moganite (SiO₂) was studied in r²SCAN+rVV10, where its unit cell volume (36 atoms) equals 436.3 Å³. Within r2SCAN meta-GGA, Y9C3O2NF6 (space group P1) is found to have a cell volume (Z = 1) of 306.8 Å³. Within r2SCAN meta-GGA, CaMg6Si2 (space group P4/mmm) is found to have a cell volume of 196.9 Å³, a number of atoms in the cell of 9 and a volume per atom of 21.88 Å³. MnICl (space group #31) was studied in r²SCAN+U+rVV10, where its cell volume V (6 atoms) equals 165.6 Å³ and its volume per atom equals 27.60 Å³. Fe3Co2Ni7 (space group C2) was studied in PET-OMat-S (machine-learned potential), where its unit cell volume (Z = 2) equals 263.7 Å³. Within r2SCAN meta-GGA, InCu₄Sn (space group #216) is found to have a unit-cell volume (Z = 4) of 360.4 Å³. Within r²SCAN+U, Bi₄Co₃IO₁₄ (space group #8) is found to have a cell volume V (44 atoms) of 573.3 Å³. LiS (space group #189) was studied in PET-OMat-S (machine-learned potential), where its volume of the unit cell equals 201.5 Å³, its number of atoms in the cell equals 12 and its volume per atom equals 16.79 Å³. Within HSEsol, ScGe (space group #63) is found to have a unit cell volume (8 atoms) of 148.1 Å³. Within Tersoff (force field), Ge₇Si₅ (space group #8) is found to have a unit cell volume (Z = 2) of 515.8 Å³ and a volume per atom of 21.49 Å³. BGe₂P (space group #122) was studied in MACE-MPA-0 (machine-learned potential), where its unit cell volume (16 atoms) equals 268.2 Å³. CaLaAuGa (space group F-43m) was studied in r2SCAN meta-GGA, where its unit cell volume equals 409.2 Å³ and its number of formula units Z equals 4.